Simulation summary

r2SCAN meta-GGA gives CaLa₃N₄ in Pm3̄m a plasma frequency ω_p of 3.26 eV, a root-mean-square Fermi velocity of 3.69 ×10⁵ m/s, a λ × ρ_0 of 18.9 ×10⁻¹⁶ Ω m² and a current spin polarisation P of -93 %. r2SCAN meta-GGA gives BaIr₂Sn₂ in I4/mmm a plasma frequency ω_p of 4.47 eV, a root-mean-square Fermi velocity of 4.50 ×10⁵ m/s, a λ × ρ_0 of 12.1 ×10⁻¹⁶ Ω m², a smallest intraband plasma frequency of 4.39 eV, a max. plasma freq. of 4.61 eV and a best-axis ρλ of 11.7 ×10⁻¹⁶ Ω m². r2SCAN meta-GGA gives Sr2ScCrAsO3 in P4/nmm a plasma frequency ω_p of 1.71 eV, a root-mean-square Fermi velocity of 2.84 ×10⁵ m/s, a λ × ρ_0 of 50.5 ×10⁻¹⁶ Ω m², a smallest intraband plasma frequency of 0.09 eV, a max. plasma freq. of 2.09 eV and a best-axis ρλ of 33.8 ×10⁻¹⁶ Ω m². r2SCAN meta-GGA predicts that ScRu2B3 in Cmcm has a plasma frequency ω_p of 2.26 eV, a root-mean-square Fermi velocity of 2.83 ×10⁵ m/s, a λ × ρ_0 of 31.1 ×10⁻¹⁶ Ω m², a smallest intraband plasma frequency of 1.61 eV, a max. plasma freq. of 3.03 eV and a best-axis ρλ of 18.0 ×10⁻¹⁶ Ω m².